Y3IrPtIn3 [P-6] | r2SCAN | unscreened Drude plasma frequency ħω_p: 4.07 eV | lowest principal unscreened plasma frequency: 3.56 eV | lowest bulk plasmon energy: 13.15 eV | plasmonic FOM (−Re ε/Im ε) at 633 nm: 0.26 | solar absorptivity of the opaque material: 38 % | T_vis of a 10 nm film: 27 %
C24H26Cd2N4O10 [P-1] | r²SCAN+rVV10 | 45 component of the elastic stiffness tensor in Voigt notation: 1.1 GPa | 46 component of the elastic stiffness tensor in Voigt notation: -5.2 GPa | 56 component of the elastic stiffness tensor in Voigt notation: -0.5 GPa
Cs2PdC2 [P-3m1], temperature: 300 K | r2SCAN | κ-weighted median phonon group velocity for transport along the least conductive direction: 1.1 km/s | median phonon scattering time for heat-carrying modes in the direction of poorest heat conduction: 5.9 ps
KSbSeTe [R3m] | r2SCAN (remark: doubtful) | hole effective mass mh* harmonically averaged over directions: 1.121 m_e
Y3Al [Pm-3m] | r2SCAN | unscreened Drude plasma frequency ħω_p: 3.00 eV | lowest bulk plasmon energy: 12.56 eV | plasmonic FOM (−Re ε/Im ε) at 633 nm: 0.69 | solar absorptivity of the opaque material: 41 % | T_vis of a 10 nm film: 34 % | absorptive part ε2 of the interband dielectric function averaged from 800 to 2500 nm: 34
C24H26N4O6S2 [P-1] | r²SCAN+rVV10 | G-modulus: 4.8 GPa | Young's modulus: 12.9 GPa | ν: 0.34 | density: 1.54 g/cc | bulk modulus B: 12.7 GPa | universal anisotropy index A^U: 13
Sr2SnN2 [Cmce] | r2SCAN | 11 component of the elastic stiffness tensor in Voigt notation: 122 GPa | 12 component of the elastic stiffness tensor in Voigt notation: 38.1 GPa | 13 component of the elastic stiffness tensor in Voigt notation: 37.9 GPa | 22 component of the elastic stiffness tensor in Voigt notation: 133 GPa | 23 component of the elastic stiffness tensor in Voigt notation: 33.7 GPa | 33 component of the elastic stiffness tensor in Voigt notation: 113 GPa
V2Rh2ZnIn [P4mm] | optPBE-vdW | cell volume per atom: 15.8 A^3/atom
Y6RuRh5 [Cmmm], (100) surface, ending in Y6RuRh5 over Y6RuRh5 | r2SCAN | vacuum work function: 3.58 eV
BiAs7S12 [Pm], (010)-plane biaxial strain: +1.6% | r²SCAN+D3(BJ) | cell volume per atom: 23.0 A^3/atom
BaAu5Sn2 [Immm] | r2SCAN | enthalpy of formation: -0.40 eV per atom
Cd4MnTe5 [I-4] | r2SCAN | B0: 40 GPa
Na2ReH9 [Pnma] | r2SCAN | effective hole mass parallel to b: 4.3 m_e | m*h,a: 5.3 m_e | mh* along c: 15 m_e
C12H24Ca2N6NiO24 [P-1] | r²SCAN+U+rVV10 | on-site magnetic moment m_Ni: 1.70 Bohr magnetons
MgSeO3 [Pnma], Mg migration by the interstitial mechanism, charge: 2, path: the easiest | HSE06 on a learned potential's paths | activation barrier for hopping: 0.49 eV
TaRh4Zn3 [P4/mmm] | r2SCAN | Vzz at the Ta nucleus: -1.20 ×10²¹ V/m² | quadrupole asymmetry parameter for tantalum: 0.00 | Ta NQCC (absolute value): 92.3 MHz | highest pure quadrupole resonance frequency of tantalum: 19.8 MHz | Vzz at the Rh nucleus: -3.70 ×10²¹ V/m² | quadrupole asymmetry parameter for rhodium: 0.60